With HSE06, we obtain for a H interstitial in beta-MgSO4 a (+/−) CTL above the VBM of 4.99 eV and a (+/−) CTL below the CBM of 2.85 eV.
With HSE06, we obtain for a N-on-In antisite in Ga3InN4 (space group P-43m) (remark: further charges may be stable) a (2+/+) CTL above the VBM of 0.78 eV, a (2+/+) CTL below the CBM of 1.36 eV, a (+/0) CTL above the VBM of 2.04 eV and a (+/0) CTL below the CBM of 0.10 eV.
With r2SCAN with HSE06 band edges, we obtain for a Sc-on-Ag antisite in 3R-ScAgO2 a (2+/+) CTL above the VBM of 2.00 eV, a (2+/+) CTL below the CBM of 1.52 eV, a (+/0) CTL above the VBM of 2.49 eV, a (+/0) CTL below the CBM of 1.02 eV, a (0/−) CTL above the VBM of 3.38 eV and a (0/−) CTL below the CBM of 0.13 eV.
With HSE06, we obtain for B vacancy in SnB4O7 (space group Pmn21) (site 4b at 0.25 0.82 0.91) a (+/0) CTL above the VBM of 0.23 eV, a (+/0) CTL below the CBM of 4.57 eV, a (0/−) CTL above the VBM of 0.57 eV, a (0/−) CTL below the CBM of 4.22 eV, a (−/2−) CTL above the VBM of 0.88 eV and a (−/2−) CTL below the CBM of 3.92 eV.
With HSE06, we obtain for W replacing Ta in TaBaF7 (space group Pa-3) a (+/0) CTL above the VBM of 4.69 eV, a (+/0) CTL below the CBM of 3.37 eV, a (0/−) CTL above the VBM of 6.09 eV and a (0/−) CTL below the CBM of 1.97 eV.
Calculations on a Cu interstitial in WO3 (space group P21/c) with r2SCAN with HSE06 band edges (remark: further charges may be stable) yield a (2+/+) CTL above the VBM of 1.96 eV and a (2+/+) CTL below the CBM of 1.12 eV.
Calculations on a Ti-on-Sr antisite in TiSr6O8 (space group Fm-3m) with DD-RSH-CAM (remark: further charges may be stable) yield a (2+/+) CTL above the VBM of 4.30 eV, a (+/0) CTL above the VBM of 4.73 eV and a (+/0) CTL below the CBM of 1.51 eV.
Calculations on Li replacing Mg in HgMgO2 (space group R-3m) with HSE06 (remark: further charges may be stable) yield a (0/−) CTL above the VBM of 0.66 eV and a (0/−) CTL below the CBM of 2.55 eV.
With r2SCAN with HSE06 band edges, we obtain for N replacing Se in Al2Cu2Se3S (space group C2) (site 4c at 0.25 0.73 0.75) (remark: further charges may be stable) a (0/−) CTL above the VBM of 0.50 eV and a (0/−) CTL below the CBM of 1.96 eV.
Calculations on S replacing O complexed with N replacing O in monoclinic Ga2O3 with PBE0 yield a (3+/+) CTL above the VBM of 1.66 eV and a (+/−) CTL above the VBM of 3.33 eV.
Calculations on a S interstitial in Sr4Se3S (space group R-3m) with DD-RSH-CAM (remark: further charges may be stable) yield a (0/2−) CTL above the VBM of 3.29 eV and a (0/2−) CTL below the CBM of 0.49 eV.
With r2SCAN+rVV10 with HSE06 band edges, we obtain for Al on Si's site in Ge2SiS4 (space group P21/c) a (0/−) CTL above the VBM of 0.68 eV and a (0/−) CTL below the CBM of 2.37 eV.